Calculated properties

| crystal | symmetry | system | theory | result |
|---|---|---|---|---|
| B2 iron monosilicide | - | evaluated at temperature T = 600 K | r²SCAN | median free path (heat carriers) 11 nm; median speed (heat carriers) 3.8 km/s; median lifetime (heat carriers) 2.8 ps |
| C$_{30}$H$_{40}$Br$_2$O$_2$S$_2$ | P$\bar{1}$, #2 | - | r2SCAN+rVV10 | quadrupole coupling size (S) 27.0 MHz; highest NQR line (S) 14.3 MHz; field gradient Vzz (Br) 73.9 ×10²¹ V/m²; field gradient's asymmetry (Br) 0.05; quadrupole coupling size (Br) 551 MHz; highest NQR line (Br) 276 MHz |